crystal, space group, functional, result
PtNiCoFe, P4/mmm, DFT-PBEsol, unit-cell volume 95.74 Å³; number of formula units Z 2; volume per atom 11.97 Å³
NiPt2B, Pnma, DFT-r2SCAN, unit-cell volume (Z = 4) 191.2 Å³
Sr3Ca4Zn, P4/mmm, DFT-r2SCAN, cell volume 340.7 Å³; number of formula units Z 1
CrSi11O25, P2, DFT-r2SCAN, unit-cell volume 549.8 Å³; number of formula units Z 1